[HSE06 + spin-orbit coupling] α-HIO3, holes in the valence band: maximum PF/τ at room temperature = 9.1 ×10¹⁰ W/(m K² s), maximum PF/τ at 600 K = 18 ×10¹⁰ W/(m K² s), maximum PF/τ at 900 K = 23 ×10¹⁰ W/(m K² s)
[r2SCAN + spin-orbit coupling] Cu2GeO3 in Cc, negative charge carriers (e⁻) (remark: The undoped crystal's own electrons and holes change the coefficient by 10 μV/K or more up to 10¹⁸ per cm³ at 300 K, up to 10¹⁹ at 600 K and up to 10²⁰ at 900 K, and the second set's often at heavier doping and lower temperature too. Those values hang on the gap, and on giving electrons and holes the same relaxation time. r2SCAN usually makes a gap too narrow. HSE06 gives these bands a gap of 1.53 eV): maximum PF/τ at room temperature = 3.7 ×10¹⁰ W/(m K² s), maximum PF/τ at 600 K = 10 ×10¹⁰ W/(m K² s), maximum PF/τ at 900 K = 18 ×10¹⁰ W/(m K² s)
[r2SCAN + spin-orbit coupling] Cu3SbS3 in P2_12_12_1, negative charge carriers (e⁻) (remark: The undoped crystal's own electrons and holes change the coefficient by 10 μV/K or more up to 10¹⁸ per cm³ at 900 K, and the second set's often at heavier doping and lower temperature too. Those values hang on the gap, and on giving electrons and holes the same relaxation time. r2SCAN usually makes a gap too narrow. HSE06 gives these bands a gap of 1.93 eV): maximum PF/τ at room temperature = 13 ×10¹⁰ W/(m K² s), maximum PF/τ at 600 K = 28 ×10¹⁰ W/(m K² s), maximum PF/τ at 900 K = 36 ×10¹⁰ W/(m K² s)
[r2SCAN + spin-orbit coupling] rocksalt KH, holes in the valence band: maximum PF/τ at room temperature = 54 ×10¹⁰ W/(m K² s), maximum PF/τ at 600 K = 85 ×10¹⁰ W/(m K² s), maximum PF/τ at 900 K = 92 ×10¹⁰ W/(m K² s)
[r2SCAN + spin-orbit coupling] Y2SiO4Se in Pbcm, holes: maximum PF/τ at room temperature = 30 ×10¹⁰ W/(m K² s), maximum PF/τ at 600 K = 48 ×10¹⁰ W/(m K² s), maximum PF/τ at 900 K = 59 ×10¹⁰ W/(m K² s)
[HSE06 + spin-orbit coupling] Na2HPO4·H2O in P-1, negative charge carriers (e⁻): maximum PF/τ at room temperature = 3.0 ×10¹⁰ W/(m K² s), maximum PF/τ at 600 K = 8.3 ×10¹⁰ W/(m K² s), maximum PF/τ at 900 K = 15 ×10¹⁰ W/(m K² s)
[r2SCAN + spin-orbit coupling] CsClO3 in R3m, holes in the valence band: maximum PF/τ at room temperature = 7.7 ×10¹⁰ W/(m K² s), maximum PF/τ at 600 K = 13 ×10¹⁰ W/(m K² s), maximum PF/τ at 900 K = 13 ×10¹⁰ W/(m K² s)
[HSE06 + spin-orbit coupling] Sn2Te5 in C2/m, holes: maximum PF/τ at room temperature = 8.8 ×10¹⁰ W/(m K² s), maximum PF/τ at 600 K = 23 ×10¹⁰ W/(m K² s), maximum PF/τ at 900 K = 39 ×10¹⁰ W/(m K² s)